Simulation summary

monoclinic OsFeNa2O6 [C2/m] | r2SCAN+U | formation energy -1.6 eV per atom
monoclinic MoZrO4 [C2/m] | r2SCAN+U | bulk over shear modulus 2.32 | longitudinal sound speed 7.86 km/s | transverse sound speed 4.11 km/s | mean sound speed 4.60 km/s | Debye temperature 593 K | minimum lattice thermal conductivity 1.7 W/(m K)